Compound  Symmetry  Theory  Result
trigonal C4 Si3 Ta1  P3m1  rev-vdW-DF2  unit cell volume 91.05 Å³; number of atoms in the cell 8
hexagonal Na3Sb  P6_3/mmc  PET-MAD-S 1.6 (machine-learned potential)  cell volume V (8 atoms) 232.3 Å³; volume per atom 29.04 Å³
ThHfSe4  P2/m  r2SCAN+rVV10  unit cell volume (6 atoms) 174.5 Å³
orthorhombic FeS2  -  r²SCAN  unit-cell volume 80.86 Å³; number of formula units Z 2
monoclinic Hf1 S2 Se2 Sn1  C2/m  r2SCAN+D3(BJ)  unit-cell volume (Z = 2) 294.9 Å³; volume per atom 24.58 Å³
galena (PbS)  Fm-3m  r²SCAN  cell volume 213.3 Å³; number of atoms in the cell 8; volume per atom 26.66 Å³
LiAlCl4  P-4m2  revPBE+D3(BJ)  volume of the conventional unit cell (6 atoms) 116.7 Å³
monoclinic O6 Sb2 W1  P2_1  r²SCAN  cell volume V 256.7 Å³; number of formula units Z 2